- GdZr4C5 (P4/nmm): r²SCAN (remark: the magnetic order is undecided) magnetic moment 7.11 μB/formula unit
- NbMoI8 (Cc): r²SCAN+rVV10 (remark: the magnetic order is undecided) magnetic moment 0.00 μB/formula unit
- Cu2MnZrS4 (Fmm2): PBEsol+U magnetic moment 0.00 μB/formula unit
- SrZnO2 (Pnma, orthorhombic): r²SCAN magnetic moment 0.00 μB/formula unit
- HfTaMoC3 (Cmcm, orthorhombic): r²SCAN magnetic moment 0.00 μB/formula unit
- BaGa2Si4 (Fddd): r²SCAN magnetic moment 0.00 μB/formula unit
- Sb4Te2S (R-3m): r²SCAN+D4 magnetic moment 0.00 μB/formula unit
- Ta2NbS2 (Aem2): r²SCAN+rVV10 magnetic moment 0.00 μB/formula unit
- delafossite SmCuO2: PBEsol+SOC (remark: other calculations of this phase find no net moment) magnetic moment 4.96 μB/formula unit
- NaLi3Pa2Te6 (C2/m, monoclinic): r²SCAN+rVV10 magnetic moment 0.00 μB/formula unit
- Co2FeSi (Fm-3m, cubic): r²SCAN magnetic moment 5.99 μB/formula unit
- MgAl3O (P4/nmm, tetragonal): r²SCAN magnetic moment 0.00 μB/formula unit
- Sm6IrO12 (R-3, rhombohedral): r²SCAN (remark: doubtful: the cell isn't fully relaxed; another spin order may be lower) magnetic moment 27.00 μB/formula unit
- NaLiPuBr6 (P-31c): r²SCAN+rVV10 magnetic moment 4.00 μB/formula unit
- Ta2Si (I4/mcm, tetragonal): r²SCAN magnetic moment 0.00 μB/formula unit
- ScNi4As2 (P42/mnm, tetragonal): GGA-PBE magnetic moment 0.00 μB/formula unit
- Pt3RhCo6 (P3m1): HSE (remark: another spin order may be lower) magnetic moment 14.14 μB/formula unit
- Cs2IrCl2Br4 (I4/mmm): r²SCAN+SOC (remark: doubtful) magnetic moment 0.01 μB/formula unit
- WReSiB (Cmcm, orthorhombic): r²SCAN magnetic moment 0.00 μB/formula unit
- Mn2Co3Zn (P-3m1, trigonal): SOGGA (remark: another spin order may be lower) magnetic moment 7.16 μB/formula unit
- LiMoN2 (R3m, rhombohedral): r²SCAN (remark: the magnetic order is undecided) magnetic moment 0.27 μB/formula unit
- CsTlTa2Se6 (P1, triclinic): r²SCAN+rVV10 magnetic moment 0.00 μB/formula unit
- Mg2VO3 (Imm2, orthorhombic): r²SCAN magnetic moment 1.00 μB/formula unit
- Rb3PO4 (I-42m, tetragonal): r²SCAN magnetic moment 0.00 μB/formula unit
- SrV2SbO8 (C2/m): r²SCAN+U magnetic moment 0.00 μB/formula unit
- B2SO6 (Ibam, orthorhombic): HSE magnetic moment 0.00 μB/formula unit
- MgNbC2O5 (P-1, triclinic): r²SCAN+rVV10 magnetic moment 0.00 μB/formula unit
- hexagonal SrMnO3 (P63/mmc, hexagonal): r²SCAN+rVV10 magnetic moment 0.00 μB/formula unit
- ScBi2FeO6 (R3, rhombohedral): LAK (remark: another spin order may be lower) magnetic moment 5.0 μB/formula unit
- Li2AcInSe4 (Ama2): r²SCAN magnetic moment 0.00 μB/formula unit
- Y2PPo (I41/amd): r²SCAN magnetic moment 0.00 μB/formula unit
- BaCaNI (R3m): r²SCAN magnetic moment 0.00 μB/formula unit